Computed values

According to DFT-r2SCAN, Ir5 Ta3 (Amm2) has a unit cell volume of 246.1 Å³ and a number of atoms in the cell of 16.